First-principles data

Mo3Sb2 (R-3m) / r2SCAN / unit cell volume (hexagonal axes) 587.7 Å³ / number of formula units Z 6
UPt5Al2 (I4/mmm) / MACE-MPA-0 (machine-learned potential) / unit cell volume (Z = 2) 258.4 Å³
sodium gallium chromium oxide (NaGaCr$_2$O$_4$) (P$\bar{3}$m1) / r2SCAN+U / unit cell volume 85.84 Å³ / number of formula units Z 1
Sc2S (P4/nmm) / MACE-MPA-0 (machine-learned potential) / unit cell volume 122.6 Å³ / number of formula units Z 2 / volume per atom 20.44 Å³
tantalum rhodium boride (TaRh$_2$B$_2$) (P3$_1$21) / r2SCAN / unit cell volume (15 atoms) 183.8 Å³
Rb2Dy2US6 (C2/m) / r2SCAN+rVV10 / unit cell volume 646.4 Å³ / number of atoms in the cell 22
chromium zirconium oxide (CrZr$_3$O$_9$) (P$\bar{3}$) / r2SCAN+rVV10 / unit cell volume 366.1 Å³ / number of atoms in the cell 26
zinc polonide (ZnPo) (P6$_3$mc) / PET-MAD-S 1.6 (machine-learned potential) / unit cell volume (Z = 2) 126.7 Å³
V$_6$CN$_5$ (P$\bar{3}$m1) / PBEsol / unit cell volume (12 atoms) 102.0 Å³
Al$_3$NAs$_2$ (P3m1) / LDA / unit cell volume (Z = 1) 107.2 Å³ / volume per atom 17.87 Å³
Ni-In-Sn compound Ni$_{12}$In$_3$Sn (P4/mmm) / HSE06 (remark: doubtful) / unit cell volume 206.7 Å³ / number of atoms in the cell 16
platinum trifluoride (PtF$_3$) (R$\bar{3}$c) / optPBE-vdW / unit cell volume (hexagonal axes, 24 atoms) 330.9 Å³
NaCrTe2 (P-3m1) / LDA / unit cell volume 96.85 Å³ / number of formula units Z 1 / volume per atom 24.21 Å³
O2-LiCoO2 (P63mc) / r2SCAN+U / unit cell volume (8 atoms) 64.32 Å³ / volume per atom 8.040 Å³
Ir4AgCu (Amm2) / PET-OMat-S (machine-learned potential) / unit cell volume 175.7 Å³ / number of formula units Z 2
magnesium silver gallium selenide (MgAgGaSe$_3$) (Cm) / r2SCAN / unit cell volume 305.1 Å³ / number of atoms in the cell 12